Computed values

crystal & space group & case & method & remark & result & lab value \\
\hline
TiRhAg2 & I4/mmm & - & MACE-MPA-0 (machine-learned potential) & - & lowest optical phonon at the zone centre (negative if imaginary) 103.6 cm⁻¹ & - \\
Tl4Ta2S11 & P-1 & (110) surface, ending in TlS3 over Tl & r²SCAN+rVV10 & - & surface energy 0.2 J/m2 & - \\
Co$_3$RhSn$_3$Ge$_3$Te$_6$ & No. 148 & - & strained cells' levels (r²SCAN, without spin-orbit coupling) & - & electrons' deformation potential 2.3 eV & - \\
Nb$_4$SiSb$_2$ & No. 140 & - & r2SCAN meta-GGA & - & mean Bader charge (Nb) 0.74 e; mean Bader charge (Si) -1.09 e; mean Bader charge (Sb) -0.93 e & - \\
Ba$_2$CuAg$_3$Sb$_4$ & No. 115 & - & r²SCAN+rVV10 & - & width of hyperbolic range 0.53 eV; mean interband ε2 from 800 to 2500 nm 11 & - \\
CaBi2SnO8 & Cmmm & at 300 K & r2SCAN meta-GGA & - & lattice thermal conductivity within one 100 nm grain (a) 7.1 W/(m K); lattice thermal conductivity within one 100 nm grain (b) 5.4 W/(m K); lattice thermal conductivity within one 100 nm grain (c) 8.4 W/(m K) & - \\
ordered MgSnAs$_{0.5}$P$_{1.5}$ & No. 5 & - & HSE06 hybrid DFT & - & theoretical least direct gap 1.92 eV & - \\
CeOBr$_2$ & No. 194 & - & r²SCAN+rVV10 & - & mean Bader basin volume (Ce) 16.6 Å³; mean Bader basin volume (O) 11.5 Å³; mean Bader basin volume (Br) 32.9 Å³ & - \\
SrMg3Al & P21/m & - & r2SCAN meta-GGA & - & bulk modulus 33 GPa & - \\
NdUH2Br4 & P-6m2 & - & r²SCAN+rVV10 shifted to the HSE06 gap & - & refractive index at long wavelengths 2.10; electronic permittivity 4.41; refractive index at 589 nm 2.23; birefringence at long wavelengths 0.136; birefringence at 589 nm 0.247; onset of direct absorption at 1 per μm 2.27 eV & - \\
Na$_2$Mg(CO$_3$)$_2$ & No. 148 & - & r2SCAN meta-GGA & - & mean electron mass 1.30 m_e & - \\
yttrium aluminium monoclinic (Y$_4$Al$_2$O$_9$) & - & oxygen vacancy defect (Vac$_\text{O}$), site multiplicity 4, Wyckoff letter e, coordinates 0.08 0.51 0.39 & r²SCAN with HSE06 band edges & further charges may be stable & emission width at 300 K (hole capture at charge +1) 0.68 eV & - \\
Sr$_2$ScSbO$_6$ & No. 87 & - & r2SCAN meta-GGA & - & electron mass (in the ab plane) 0.61 m_e; electron mass (along c) 0.65 m_e & - \\
Ca$_5$Mg$_2$Ga & No. 55 & - & r2SCAN meta-GGA & - & interband ε2 (0.5 eV) 99; interband ε2 (0.75 eV) 54; interband ε2 (1 eV) 33; interband ε2 (1.25 eV) 19; interband ε2 (1.5 eV) 12; interband ε2 (2 eV) 7.9 & - \\
Cu6Zn6In & Immm & - & r2SCAN meta-GGA & - & colour CIELAB (L*) 92; colour CIELAB (a*) 0.00; colour CIELAB (b*) 3; colour CIELAB (C*) 3 & - \\
Ga6RuBa & P4/mmm & - & SevenNet-0 (machine-learned potential) & - & bulk modulus 62 GPa & - \\
C$_9$H$_{14}$CuF$_3$O$_3$S & No. 2 & - & r²SCAN+rVV10 shifted to the HSE06 gap & - & onset of direct absorption at 1 per μm 5.68 eV; theoretical onset above band gap 0.07 eV; onset of direct absorption at 10 per μm 5.72 eV; direct absorption at 589 nm 0.00 per μm; efficiency of an ideal solar cell 0.5 μm thick by direct absorption 0.0 % & - \\
Hf4MoS & C2/m & - & r2SCAN meta-GGA & metallic, and in good metals electrons carry most of the heat & bulk over shear modulus 2.05; longitudinal sound speed 4.32 km/s; transverse sound speed 2.35 km/s; mean sound speed 2.62 km/s; Debye temperature 288 K; minimum lattice thermal conductivity 0.68 W/(m K) & - \\
reidite (ZrSiO4) & I41/a & - & HSE06 hybrid DFT & - & energy of formation -3.3 eV/atom & ZrSiO4 (zircon, I41/amd): formation enthalpy -2033.4 kJ/mol (298 K) \\
half-Heusler NiZnSb & - & - & r²SCAN, with independent particles & - & film's extinction coefficient k at 365 nm 2.61; film's refractive index n at 365 nm 1.76 & - \\
LaYZn2As2O2 & P4mm & - & r2SCAN meta-GGA & - & rms displacement along one axis at 298 K (La) 0.078 Å; rms displacement along one axis at 298 K (Y) 0.081 Å; rms displacement along one axis at 298 K (Zn) 0.108 Å; rms displacement along one axis at 298 K (As) 0.093 Å; rms displacement along one axis at 298 K (O) 0.084 Å & - \\
scandium digermanide (021) (Cmcm) contact on silver gallium sulfide (101) (I-42d) & - & - & r²SCAN+rVV10 with HSE06 band edges & this method failed a lab check: a barrier's change between two metals on one substrate & electron barrier 0.901 eV; hole barrier 1.37 eV & - \\
SrAgIn$_3$ & No. 63 & - & r2SCAN meta-GGA & - & reflectance (450 nm) 60 %; reflectance (550 nm) 55 %; reflectance (633 nm) 60 %; reflectance (650 nm) 60 % & - \\
CoPd$_2$Ag & No. 123 & - & r²SCAN + spin-orbit coupling & - & orbital moments (spins along c, Co) 0.104 μB; orbital moments (spins along c, Pd) 0.029 μB; orbital moments (spins along a, Co) 0.067 μB; orbital moments (spins along a, Pd) 0.030 μB & - \\